DFT results

[DFT (r2SCAN)] Ba3LaIrO6 (space group R-3c): Ba root mean square displacement (1D RMSD) at 0 K = 0.036 Å, La root mean square displacement (1D RMSD) at 0 K = 0.032 Å, Ir root mean square displacement (1D RMSD) at 0 K = 0.027 Å, O root mean square displacement (1D RMSD) at 0 K = 0.060 Å
[DFT (r2SCAN)] Sc2MnPdC (space group P4/mmm): density of states at the Fermi level = 0.44 per eV per atom
[HSE06+SOC] SrZrF6 (space group Cmme), electrons (remark: The electrons are so heavy that they may hop rather than move in bands, which the calculation assumes): Seebeck coefficient at 600 K and a carrier concentration of 1e+18 cm⁻³ = -810 μV K⁻¹, Seebeck coefficient at 600 K and a carrier concentration of 1e+19 cm⁻³ = -611 μV K⁻¹, Seebeck coefficient at 600 K and a carrier concentration of 1e+20 cm⁻³ = -413 μV K⁻¹, Seebeck coefficient at 600 K and a carrier concentration of 1e+21 cm⁻³ = -212 μV K⁻¹
[DFT (PBEsol)] tetragonal TiMnIrPd (space group #131): net spin moment = 0.70 μB per atom
[r²SCAN with HSE06 band edges] tetragonal ZnGa2SiAs4 (space group #121), Zn antisite on the Ga site (Zn_Ga), at the chemical potential limit most favorable to the defect: formation energy (charge 0, Fermi level at VBM) = 0.53 eV, formation energy (charge -1, Fermi level at VBM) = 0.55 eV
[DFT (r2SCAN)] hexagonal EuTa2WS6 (space group #174), temperature: 300: four-phonon scattering fraction for heat-carrying modes at 300 K from the Boltzmann transport equation with r2SCAN = 5.7 %, thermal-conductivity-weighted median phonon mean free path at 300 K from r2SCAN BTE calculations = 74.8 nm
[r²SCAN+rVV10 with HSE06 band edges] R-3m GaGeTe(0001) on R3c Ag3AsSe3(11-20): valence-band offset (GaGeTe minus Ag3AsSe3) = -0.261 eV, conduction-band offset (GaGeTe minus Ag3AsSe3) = -0.804 eV
[PET-OMAD-S (machine-learned potential)] tetragonal PbMgSSe (space group #115): lowest ω_opt(Γ) (< 0 if imaginary) = -56.16 cm⁻¹
[DFT (r2SCAN)] orthorhombic Li2PbTeO6 (space group #34): energy above the convex hull = 0.0 meV per atom, atomization energy per atom = 4.00 eV/atom, density = 6.39 g/cc, formation energy with SOC = -1.437 eV/atom
[DFT (r2SCAN)] orthorhombic La2Al2GeS8 (space group #36): largest component of the Pockels tensor = 1.50 pm/V, maximum n³r = 20.6 pm/V, largest n³r divided by the dielectric constant along the field = 1.54 pm/V
[DFT (r2SCAN)] Remeika phase Ca3Ir4Sn13: density of states at the Fermi level = 0.49 per eV per atom
[derived from HSE06, and from the study of self-trapping (r²SCAN, with the carrier's self-interaction removed), with any spin-orbit correction] rhombohedral Rb17Na6InAl8F48 (space group #160): calculated band gap (including any spin-orbit correction) minus the self-trapped hole level depth = 1.89 eV
[r²SCAN with HSE06 band edges] sinoite (Si2ON2), Na at the Si position (Na_Si): triple acceptor level (3-/2-) above E_v = 3.54 eV, triple acceptor level (3-/2-) below E_c = 3.06 eV
[DFT (r2SCAN)] SrMg4Au5 (space group P4/mmm): imaginary dielectric function ε_2 (interband only) at 3 eV = 3.7, imaginary dielectric function ε_2 (interband only) at 5 eV = 3.3
[DFT (r2SCAN)] tetragonal YOF: principal EFG component V_zz at the Y site = 3.88 ×10²¹ V/m², Y-site field-gradient asymmetry parameter = 0.00, principal EFG component V_zz at the O site = 0.28 ×10²¹ V/m², O-site field-gradient asymmetry parameter = 0.00, magnitude of the O quadrupole coupling constant = 0.175 MHz, frequency of the uppermost O NQR line = 0.053 MHz
[HSE06+SOC] orthorhombic Zr3N4, hole carriers: Seebeck coefficient at 600 K and a carrier concentration of 1e+18 cm⁻³ = 572 μV K⁻¹, Seebeck coefficient at 600 K and a carrier concentration of 1e+19 cm⁻³ = 376 μV K⁻¹, Seebeck coefficient at 600 K and a carrier concentration of 1e+20 cm⁻³ = 194 μV K⁻¹, Seebeck coefficient at 600 K and a carrier concentration of 1e+21 cm⁻³ = 76 μV K⁻¹
[DFT (r2SCAN)] orthorhombic Al2Te2Se (space group #44): net spin moment = 0.00 μB per atom
[HSE06+SOC] tetragonal SrZnAsF (space group #129), hole carriers: highest power factor normalised by the relaxation time at 300 K with a Seebeck coefficient of magnitude no less than 100 microvolts per K = 16 ×10¹⁰ W/(m K² s)
[PET-OMAD-S (machine-learned potential)] orthorhombic Ta4Au (space group #69), biaxially strained by -3% in the (010) plane: lowest ω_opt(Γ) (< 0 if imaginary) = 22.50 cm⁻¹
[DFT (r2SCAN)] orthorhombic Al2AmS4 (space group #66): m(Am) = 6.63 μB
[r²SCAN+rVV10] orthorhombic BaMg2As2 (space group #62): ΔE(VB1–VB2) = 0.01 eV
[hybrid DFT (HSE06)] rhombohedral RbK2Ag3Sb2 (space group #166), Cd at the Ag position (Cd_Ag), substitution level 1/12 (remark: doubtful: it includes the strain energy of another functional's geometry): substitution energy = 0.89 eV
[r²SCAN shifted to the HSE06 gap] orthorhombic KBi(SO4)Cl2 (space group #19): n (E ∥ a, λ = 589 nm) = 1.78, n_b(589 nm) = 1.83, refractive index along the c axis at 589 nm = 1.85
[r²SCAN+SOC] orthorhombic KPb2LaCl8 (space group #47): valence-band spin splitting = 0.00 meV, VB spin-splitting coefficient α = 0.00 eV Å, conduction-band spin splitting Δ_c = 0.00 meV, coefficient α of the linear-in-k spin splitting in the conduction band = 0.00 eV Å